| Formula | Symmetry | Case | Theory | Result |
|---|---|---|---|---|
| AgGa6Sn | P-1, No. 2 | - | r2SCAN | N(E_F) including spin-orbit coupling 0.36 per eV per atom |
| SnSiC | P-3m1, No. 164 | +3% uniaxial strain along [1-100] | SOGGA | calculated band-gap energy 0.00 eV |